Simulation summary

When LiWO2 in P-1, #2 is calculated with r2SCAN meta-GGA, the volume of the unit cell is 148.6 Å³, the number of formula units Z is 4 and the volume per atom is 9.290 Å³.
We ran HSE06 hybrid DFT on Zr2N in P-3m1, #164 and found that its unit cell volume (3 atoms) is 48.88 Å³.